DFT results

orthorhombic CdSiAsP (space group I2_12_12_1) by r2SCAN shifted to the HSE06 gap -> theoretical excess of the optical onset over the energy gap 0.51 eV, direct absorption onset at α = 10 μm⁻¹ 2.77 eV, direct absorption coefficient at 589 nm 0.17 per μm, maximum theoretical PV efficiency for a 0.5-micrometer-thick absorber (direct absorption only) 14.1 %
orthorhombic La2ZnO4 (space group Pnma), n-type conduction by r2SCAN + spin-orbit coupling -> largest ratio of power factor to scattering time at 900 K 13 ×10¹⁰ W/(m K² s)
BiInSe3 (space group R3m), at 300 K by r2SCAN+rVV10 -> median phonon MFP for thermal transport 13 nm, median speed of heat-carrying phonons 1.5 km s⁻¹, median τ_ph (heat carriers) 7.6 ps
orthorhombic YIn2AlN4 (space group Cmmm) by DFT (r2SCAN) -> lowest q = 0 optical phonon frequency ν_opt (minus sign if imaginary) 67.18 cm⁻¹
ScNiSn, (100)-oriented slab, about 10 Å thick, with In for the outermost Sn by hybrid DFT (HSE06) -> density of states within about 0.2 eV of the Fermi energy 0.465 states/eV per atom
triclinic LaLu(BO3)2 (space group P-1) by DFT (r2SCAN) -> theoretical electronic band gap 5.32 eV
(011)-oriented gamma-Y2Si2O7 surface (space group P2_1/c), terminated by YO over O by DFT (r2SCAN) -> displacement of surface yttrium atoms away from the middle of the slab -0.20 Å, displacement of surface oxygen atoms away from the middle of the slab 0.11 Å
monoclinic Cs2SiS3 (space group C2/m), n-type conduction by r2SCAN + spin-orbit coupling -> largest ratio of power factor to scattering time at room temperature 6.1 ×10¹⁰ W/(m K² s), largest ratio of power factor to scattering time at 600 K 12 ×10¹⁰ W/(m K² s), largest ratio of power factor to scattering time at 900 K 14 ×10¹⁰ W/(m K² s)
cubic MgNiCuGa (space group F-43m) by DFT (r2SCAN) -> g(E_F) 0.36 per eV per atom
rhombohedral Zn3MnCr8Se16 (space group R3m) by DFT (r2SCAN) -> K_0 78 GPa
tetragonal BaMgBiF (space group P4/nmm), oxygen at the fluorine position (O_F) by r2SCAN+rVV10 with HSE06 band edges -> ε(0/−) − E_v 0.05 eV, E_c − ε(0/−) 1.45 eV
wolframite InTaO4 (space group P2/c), chromium at the tantalum position (Cr_Ta) by r2SCAN with HSE06 band edges (remark: further charges may be stable) -> ZPL energy for electron capture by the 0 charge state 2.98 eV, Franck-Condon shift d_FC for capture of an electron by a center of charge 0 0.88 eV, mean phonon energy ħω for electron capture at q = 0 74 meV, HR factor S, lower limit (e⁻ capture, charge state 0) 11.9, classical barrier for nonradiative electron capture in the 0 charge state 1.24 eV, photoluminescence peak energy for radiative recombination of a conduction-band electron with the defect in charge state 0 2.10 eV
NiTh2S4 (space group P21) by hybrid DFT (HSE06) -> theoretical electronic band gap 1.66 eV
tetragonal LaGdV2O8 (space group I-4m2) by DFT (r2SCAN) -> mean Bader atomic volume of lanthanum 17.4 Å3, mean Bader atomic volume of gadolinium 14.4 Å3, mean Bader atomic volume of vanadium 7.5 Å3, mean Bader atomic volume of oxygen 15.9 Å3
tetragonal Ca3ZrZn4 (space group P4/mmm) by DFT (r2SCAN) -> interband ε_2 at 3 eV 9.5, interband ε_2 at 5 eV 4.8
CdIn2SiAs4 (space group I-42m) by HSE06 + spin-orbit coupling -> S (undoped, τ ∝ 1/DOS, 600 K) -773 μV K⁻¹, S (undoped, τ ∝ 1/DOS, 900 K) -500 μV K⁻¹
orthorhombic RbPbIF2 (space group Cmcm) by r2SCAN shifted to the HSE06 gap + spin-orbit coupling -> direct absorption onset at α = 1 μm⁻¹ 3.69 eV, theoretical excess of the optical onset over the energy gap 0.03 eV, direct absorption onset at α = 10 μm⁻¹ 3.95 eV, direct absorption coefficient at 589 nm 0.00 per μm, maximum theoretical PV efficiency for a 0.5-micrometer-thick absorber (direct absorption only) 0.6 %
C12H16N6O2 (space group C2/c) by r2SCAN+rVV10 shifted to the HSE06 gap -> n_∞ 1.75, high-frequency dielectric constant ε_∞ 3.06, index of refraction at 589 nm 1.81, birefringence in the long-wavelength limit 0.433, birefringence at a wavelength of 589 nm 0.521, Abbe coefficient 16
trigonal NbWFe4 (space group P-3m1) by r2SCAN + spin-orbit coupling -> magnetization due to electron spin 1.41 T
cubic Ca3ZnO (space group Pm-3m) by BEEF-vdW -> formation energy -1.27 eV atom⁻¹
hexagonal SrGa12O19 (space group P6_3mc) by hybrid DFT (HSE06) -> theoretical smallest direct gap 3.98 eV
half-Heusler ZrNiSn (space group F-43m), at 300 K by DFT (r2SCAN) -> κ_L 18 W/m-K, phonon thermal conductivity of the isotopically pure crystal 20 W/m-K, lattice thermal conductivity κ_L for 100 nm grains 11 W/m-K, lattice heat diffusivity 8.8 mm²/s, constant-volume heat capacity 2.04 MJ/(m³ K), heat-capacity-weighted anharmonic linewidth (% of frequency) 0.53; vs observed: thermal conductivity = 9 W/(m K) (MgAgAs type, 298 K, approximate value)
(112)-oriented tetragonal Sr2ZnMoO6 surface (space group I4/m), terminated by 2 O over O, from the bulk band edges by hybrid DFT (HSE06) -> surface ionisation energy 7.31 eV
tetragonal RbYTe4 (space group P4/nbm) by r2SCAN+rVV10 shifted to the HSE06 gap -> refractive index at 589 nm (E ⊥ c) 4.66, RI at 589 nm (along c) 2.62
tetragonal ordered Cd0.4Zn0.6Te (space group I-4m2), +1.2% shear strain between [100] and [001] by DFT (r2SCAN) -> theoretical electronic band gap 1.41 eV; vs observed: Cd0.4Zn0.6Te (alloy, zinc blende, F-43m): optical gap = 1.7 eV (film, direct; thermally evaporated, annealed at 400 C in Ar, UV-VIS-NIR spectroscopy)
orthorhombic BaAgGa2Si (space group Imm2) by DFT (r2SCAN) -> reflectivity (450 nm) 56 %, reflectivity (550 nm) 57 %, reflectivity (633 nm) 50 %, reflectivity (650 nm) 49 %
tetragonal ZrOTe (space group P4/nmm), at 600 K by r2SCAN+rVV10 -> lattice thermal conductivity along the a axis 6.8 W/m-K, phonon thermal conductivity along b 6.8 W/m-K, c-axis lattice thermal conductivity 1.0 W/m-K
cubic KLiSeO4 (space group F-43m) by DFT-PBEsol (remark: doubtful) -> directionally averaged hole effective mass (harmonic mean) 2.276 m₀
triclinic IrTa(PO4)3 (space group P1) by DFT (r2SCAN) -> width of the fully spin-polarized energy window below the VBM 0.23 eV, fully spin-polarised energy range at the bottom of the conduction band 2.27 eV
K2MgSnTe4 (space group I-42m) by r2SCAN+rVV10 -> mean on-site force constant Φ_ii of K 25 N/m, mean on-site force constant Φ_ii of Mg 68 N/m, mean on-site force constant Φ_ii of Sn 156 N/m, mean on-site force constant Φ_ii of Te 78 N/m
monoclinic BaFePoO6 (space group C2) by r2SCAN+U -> O 2p orbital occupancy per atom 5.0, occupied O 2p band center relative to the valence band maximum -2.47 eV
amorphous Hf73La21Ti6 oxide by r2SCAN+rVV10 (remark: a learned potential made the glass) -> mass per unit volume 8.36 g/cm³